Simulation summary

Na3LiU2S6 (space group C2/m) | r2SCAN meta-GGA | unit cell volume (24 atoms) 540.5 Å³ | volume per atom 22.52 Å³
tetragonal Mg2Zr2Au2AgZn (space group P-4m2) | r²SCAN+SOC | unit cell volume (Z = 1) 146.7 Å³
triclinic CdGaAlSTe2Se (space group P1) | PET-MAD-S 1.6+D3(BJ) (machine-learned potential) | unit cell volume 195.7 Å³ | number of formula units Z 1
trigonal cadmium bromide (CdBr2) (space group P-3m1) | HSEsol | unit cell volume (3 atoms) 90.27 Å³